Calculated properties

Sc2NiSi2 (scandium nickel silicide) (space group C2/m) | r²SCAN | K0 125 GPa
Ba-In-Al compound Ba3In3Al2 (space group Cmcm) | r²SCAN | K0 32 GPa
V3Cr4W5 (space group Imm2) | GGA-PBEsol | K0 274 GPa
TaCoSi (tantalum cobalt silicide) (space group Pnma) | r²SCAN | K0 253 GPa
wurtzite gallium(III) antimonide | r²SCAN | K0 54 GPa; vs lab value: GaSb (F-43m): bulk modulus 56.4 GPa
Hf-Nb-V-In compound Hf6Nb2VIn3 (space group Cmmm) | PET-OMat-S (machine-learned potential) | K0 106 GPa
Ba3Bi2 (space group P-3m1) | r2SCAN+rVV10 | K0 27 GPa
Hf-Al compound Hf2Al (space group P-62m) | GGA-PBEsol | K0 113 GPa
Fe-Zn-Al compound Fe5ZnAl9 (space group I4) | r²SCAN | K0 120 GPa
FeAl2VO6 (iron aluminum vanadium oxide) (space group R3) | r2SCAN+U | K0 237 GPa
cubic tricesium antimonide | r2SCAN+rVV10 | K0 13 GPa
InAl2P2As (space group I-4m2) | DFT-LDA | K0 78 GPa
MgZnGeSeS3 (space group P1) | GGA-PBEsol | K0 40 GPa
C4H4O4 (space group Pc) | r2SCAN+rVV10 | K0 19 GPa
LaBi2 (space group Pnma) | GGA-PBEsol | K0 55 GPa
Ni-Rh-Ga compound NiRh4Ga5 (space group P4/mmm) | r²SCAN | K0 203 GPa